Simulation summary

DFT-r2SCAN predicts that VSbO4 (space group I41md) (at 600 K) has a phononic part of the thermal conductivity for heat flow along the crystallographic a axis of 12 W/m-K, a b-axis lattice thermal conductivity of 12 W/m-K and a κL,c of 15 W/m-K.
DFT-r2SCAN predicts that melilite-type Ba2MgGe2O7 (temperature: 600 K) has a lattice component of thermal conductivity (κl) of 1.5 W/m-K, a κL (isotopically pure) of 1.6 W/m-K, a lattice thermal conductivity at a grain size of 100 nm of 1.3 W/m-K, a phonon thermal diffusivity of 0.66 mm²/s, a heat capacity at constant volume (Cv) of 2.35 MJ/(m³ K) and a specific-heat-weighted anharmonic phonon linewidth in percent of frequency of 5.8.
DFT-r2SCAN predicts that TaO(AsO4) (space group P4/n) (temperature: 300 K) has a lattice component of thermal conductivity (κl) of 10 W/m-K, a κL (isotopically pure) of 10 W/m-K, a lattice thermal conductivity at a grain size of 100 nm of 6.7 W/m-K, a phonon thermal diffusivity of 4.3 mm²/s, a heat capacity at constant volume (Cv) of 2.40 MJ/(m³ K) and a specific-heat-weighted anharmonic phonon linewidth in percent of frequency of 1.4.
r2SCAN+rVV10 gives MgGa2Se4 (space group R-3m) (at 300 K) a lattice component of thermal conductivity (κl) of 8.7 W/m-K, a κL (isotopically pure) of 9.0 W/m-K, a lattice thermal conductivity at a grain size of 100 nm of 5.3 W/m-K, a phonon thermal diffusivity of 5.4 mm²/s, a heat capacity at constant volume (Cv) of 1.62 MJ/(m³ K) and a specific-heat-weighted anharmonic phonon linewidth in percent of frequency of 1.2.
DFT-r2SCAN gives BaVTeO6 (space group P-31c) (temperature: 300 K) a phononic part of the thermal conductivity for heat flow along the crystallographic a axis of 4.5 W/m-K, a b-axis lattice thermal conductivity of 4.5 W/m-K and a κL,c of 2.6 W/m-K.
r2SCAN+rVV10 gives beta-V2O5 (temperature: 300 K) a phononic part of the thermal conductivity for heat flow along the crystallographic a axis of 6.7 W/m-K, a b-axis lattice thermal conductivity of 12 W/m-K and a κL,c of 2.2 W/m-K. When V2O5 (Pmmn) is measured, the thermal conductivity is 4.4 W/(m K) (298 K).
DFT-r2SCAN predicts that Sr2HoNbO6 (space group P21/c) (at 300 K) has a lattice component of thermal conductivity (κl) of 2.8 W/m-K, a κL (isotopically pure) of 2.8 W/m-K, a lattice thermal conductivity at a grain size of 100 nm of 2.2 W/m-K, a phonon thermal diffusivity of 1.2 mm²/s, a heat capacity at constant volume (Cv) of 2.43 MJ/(m³ K) and a specific-heat-weighted anharmonic phonon linewidth in percent of frequency of 3.4.
r2SCAN+rVV10 gives RbAgSe4 (space group P2_12_12_1) (temperature: 300 K) a lattice component of thermal conductivity (κl) of 0.40 W/m-K, a κL (isotopically pure) of 0.40 W/m-K, a lattice thermal conductivity at a grain size of 100 nm of 0.35 W/m-K, a phonon thermal diffusivity of 0.28 mm²/s, a heat capacity at constant volume (Cv) of 1.42 MJ/(m³ K) and a specific-heat-weighted anharmonic phonon linewidth in percent of frequency of 5.2.
r2SCAN+U gives h-MnInO3 (space group P6_3cm) (temperature: 300 K) a phononic part of the thermal conductivity for heat flow along the crystallographic a axis of 4.9 W/m-K, a b-axis lattice thermal conductivity of 4.9 W/m-K and a κL,c of 7.6 W/m-K.
DFT-r2SCAN predicts that ordered MgSe0.5S0.5 (space group I-42d) (temperature: 300 K) has a lattice component of thermal conductivity (κl) of 14 W/m-K, a κL (isotopically pure) of 15 W/m-K, a lattice thermal conductivity at a grain size of 100 nm of 6.9 W/m-K, a phonon thermal diffusivity of 9.3 mm²/s, a heat capacity at constant volume (Cv) of 1.52 MJ/(m³ K) and a specific-heat-weighted anharmonic phonon linewidth in percent of frequency of 0.71.
r2SCAN+rVV10 gives Ca6Se5 (space group C2/m) (temperature: 300 K) a phononic part of the thermal conductivity for heat flow along the crystallographic a axis of 7.2 W/m-K, a b-axis lattice thermal conductivity of 6.8 W/m-K and a κL,c of 7.2 W/m-K.
r2SCAN+rVV10 gives AgAlTeSe (space group I2_12_12_1) (temperature: 300 K) a phononic part of the thermal conductivity for heat flow along the crystallographic a axis of 0.70 W/m-K, a b-axis lattice thermal conductivity of 0.67 W/m-K and a κL,c of 0.57 W/m-K.
r2SCAN+rVV10 predicts that TlNdTe2 (space group R-3m) (at 300 K) has a phononic part of the thermal conductivity for heat flow along the crystallographic a axis of 1.3 W/m-K, a b-axis lattice thermal conductivity of 1.3 W/m-K and a κL,c of 1.1 W/m-K.
r2SCAN+rVV10 predicts that LaHICl (space group P63mc) (at 600 K) has a phononic part of the thermal conductivity for heat flow along the crystallographic a axis of 3.6 W/m-K, a b-axis lattice thermal conductivity of 3.6 W/m-K and a κL,c of 0.53 W/m-K.
DFT-r2SCAN gives rhombohedral B4C (space group R-3m) (temperature: 600 K) a phononic part of the thermal conductivity for heat flow along the crystallographic a axis of 56 W/m-K, a b-axis lattice thermal conductivity of 56 W/m-K and a κL,c of 62 W/m-K.
DFT-r2SCAN predicts that CoCr2Se4 (space group C2/m) (temperature: 600 K) has a phononic part of the thermal conductivity for heat flow along the crystallographic a axis of 1.3 W/m-K, a b-axis lattice thermal conductivity of 1.9 W/m-K and a κL,c of 1.9 W/m-K.
r2SCAN+rVV10 predicts that BiTe (space group P-3m1) (temperature: 300 K) (remark: metallic, and in good metals electrons carry most of the heat; the lattice part leaves out scattering by electrons, so may be too high) has a lattice component of thermal conductivity (κl) of 1.4 W/m-K, a κL (isotopically pure) of 1.4 W/m-K, a lattice thermal conductivity at a grain size of 100 nm of 1.1 W/m-K, a phonon thermal diffusivity of 1.2 mm²/s, a heat capacity at constant volume (Cv) of 1.17 MJ/(m³ K) and a specific-heat-weighted anharmonic phonon linewidth in percent of frequency of 1.9.
DFT-r2SCAN gives ordered Mg0.75Zn0.25O (space group P-43m) (temperature: 300 K) a lattice component of thermal conductivity (κl) of 41 W/m-K, a κL (isotopically pure) of 44 W/m-K, a lattice thermal conductivity at a grain size of 100 nm of 23 W/m-K, a phonon thermal diffusivity of 16 mm²/s, a heat capacity at constant volume (Cv) of 2.60 MJ/(m³ K) and a specific-heat-weighted anharmonic phonon linewidth in percent of frequency of 0.59.
DFT-r2SCAN predicts that Ba3Zr2TiO9 (space group P-3m1) (at 300 K) has a phononic part of the thermal conductivity for heat flow along the crystallographic a axis of 5.4 W/m-K, a b-axis lattice thermal conductivity of 5.4 W/m-K and a κL,c of 5.5 W/m-K.
DFT-r2SCAN predicts that Ca2CuO2F2 (space group I4/mmm) (at 300 K) has a lattice component of thermal conductivity (κl) of 7.7 W/m-K, a κL (isotopically pure) of 7.7 W/m-K, a lattice thermal conductivity at a grain size of 100 nm of 6.0 W/m-K, a phonon thermal diffusivity of 2.7 mm²/s, a heat capacity at constant volume (Cv) of 2.84 MJ/(m³ K) and a specific-heat-weighted anharmonic phonon linewidth in percent of frequency of 2.9.
DFT-r2SCAN gives Gd2CF2 (space group P-3m1) (temperature: 300 K) a lattice component of thermal conductivity (κl) of 5.9 W/m-K, a κL (isotopically pure) of 6.0 W/m-K, a lattice thermal conductivity at a grain size of 100 nm of 4.2 W/m-K, a phonon thermal diffusivity of 2.5 mm²/s, a heat capacity at constant volume (Cv) of 2.35 MJ/(m³ K) and a specific-heat-weighted anharmonic phonon linewidth in percent of frequency of 2.7.
DFT-r2SCAN predicts that Cu2Si2As3P (space group C2) (at 600 K) (remark: metallic, and in good metals electrons carry most of the heat; the lattice part leaves out scattering by electrons, so may be too high) has a phononic part of the thermal conductivity for heat flow along the crystallographic a axis of 4.8 W/m-K, a b-axis lattice thermal conductivity of 4.8 W/m-K and a κL,c of 3.7 W/m-K.
DFT-r2SCAN predicts that CuZnPdO4 (space group Imma) (at 600 K) has a lattice component of thermal conductivity (κl) of 11 W/m-K, a κL (isotopically pure) of 11 W/m-K, a lattice thermal conductivity at a grain size of 100 nm of 6.6 W/m-K, a phonon thermal diffusivity of 3.2 mm²/s, a heat capacity at constant volume (Cv) of 3.53 MJ/(m³ K) and a specific-heat-weighted anharmonic phonon linewidth in percent of frequency of 2.1.
r2SCAN+rVV10 predicts that GeAsSe (space group Pnna) (temperature: 300 K) has a lattice component of thermal conductivity (κl) of 3.6 W/m-K, a κL (isotopically pure) of 3.8 W/m-K, a lattice thermal conductivity at a grain size of 100 nm of 2.2 W/m-K, a phonon thermal diffusivity of 2.4 mm²/s, a heat capacity at constant volume (Cv) of 1.51 MJ/(m³ K) and a specific-heat-weighted anharmonic phonon linewidth in percent of frequency of 0.76.
DFT-r2SCAN gives Ga2AlN3 (space group Imm2) (at 600 K) a lattice component of thermal conductivity (κl) of 50 W/m-K, a κL (isotopically pure) of 52 W/m-K, a lattice thermal conductivity at a grain size of 100 nm of 23 W/m-K, a phonon thermal diffusivity of 15 mm²/s, a heat capacity at constant volume (Cv) of 3.34 MJ/(m³ K) and a specific-heat-weighted anharmonic phonon linewidth in percent of frequency of 0.80.
DFT-r2SCAN gives C15 TiCo2 (temperature: 600 K) (remark: metallic, and in good metals electrons carry most of the heat; the lattice part leaves out scattering by electrons, so may be too high) a lattice component of thermal conductivity (κl) of 6.0 W/m-K, a κL (isotopically pure) of 6.0 W/m-K, a lattice thermal conductivity at a grain size of 100 nm of 5.2 W/m-K, a phonon thermal diffusivity of 1.8 mm²/s, a heat capacity at constant volume (Cv) of 3.26 MJ/(m³ K) and a specific-heat-weighted anharmonic phonon linewidth in percent of frequency of 1.9.
DFT-r2SCAN gives MgSnTeO6 (space group P321) (at 300 K) a phononic part of the thermal conductivity for heat flow along the crystallographic a axis of 8.8 W/m-K, a b-axis lattice thermal conductivity of 8.8 W/m-K and a κL,c of 7.8 W/m-K.
r2SCAN+rVV10 predicts that Sr3SiO (space group Pnma) (temperature: 600 K) has a phononic part of the thermal conductivity for heat flow along the crystallographic a axis of 1.4 W/m-K, a b-axis lattice thermal conductivity of 1.4 W/m-K and a κL,c of 1.5 W/m-K.
DFT-r2SCAN gives ordered ZnSn0.5Si0.5N2 (space group Pmn2_1) (temperature: 600 K) a lattice component of thermal conductivity (κl) of 16 W/m-K, a κL (isotopically pure) of 17 W/m-K, a lattice thermal conductivity at a grain size of 100 nm of 7.1 W/m-K, a phonon thermal diffusivity of 5.1 mm²/s, a heat capacity at constant volume (Cv) of 3.17 MJ/(m³ K) and a specific-heat-weighted anharmonic phonon linewidth in percent of frequency of 1.6.
r2SCAN+rVV10 predicts that KPaAs2 (space group R-3m) (temperature: 300 K) has a lattice component of thermal conductivity (κl) of 6.2 W/m-K, a κL (isotopically pure) of 6.2 W/m-K, a lattice thermal conductivity at a grain size of 100 nm of 4.2 W/m-K, a phonon thermal diffusivity of 4.5 mm²/s, a heat capacity at constant volume (Cv) of 1.36 MJ/(m³ K) and a specific-heat-weighted anharmonic phonon linewidth in percent of frequency of 0.90.
r2SCAN+U gives MnFeSbO6 (space group P4_2nm) (temperature: 300 K) a lattice component of thermal conductivity (κl) of 25 W/m-K, a κL (isotopically pure) of 25 W/m-K, a lattice thermal conductivity at a grain size of 100 nm of 13 W/m-K, a phonon thermal diffusivity of 8.6 mm²/s, a heat capacity at constant volume (Cv) of 2.86 MJ/(m³ K) and a specific-heat-weighted anharmonic phonon linewidth in percent of frequency of 0.86.
r2SCAN+rVV10 predicts that SbTe (space group P-3m1) (temperature: 300 K) (remark: metallic, and in good metals electrons carry most of the heat; the lattice part leaves out scattering by electrons, so may be too high) has a lattice component of thermal conductivity (κl) of 1.4 W/m-K, a κL (isotopically pure) of 1.4 W/m-K, a lattice thermal conductivity at a grain size of 100 nm of 1.2 W/m-K, a phonon thermal diffusivity of 1.1 mm²/s, a heat capacity at constant volume (Cv) of 1.26 MJ/(m³ K) and a specific-heat-weighted anharmonic phonon linewidth in percent of frequency of 2.9.